DFT results

| Crystal | Space group | System | Theory | Remark | Result | lab value |
|---|---|---|---|---|---|---|
| wurtzite gallium(III) phosphide | P6₃mc, no. 186 | - | DFT-r2SCAN | - | hole mass (in the ab plane) 0.53 m_e; hole mass (along c) 0.89 m_e | GaP (F-43m): hole mass 0.67 m_e (300 K); GaP (cubic, F-43m): hole mass 0.6 m_e |
| Ag3 Se4 Te1 | Cmmm, no. 65 | wavelength: 633, thickness: 10 | PBEsol, for the best-conducting or the mean polarisation | above a zero of ε1 at 3.40 eV that is too damped to count | energy of the lowest plasmon for the best-conducting or the mean polarisation 16.02 eV | - |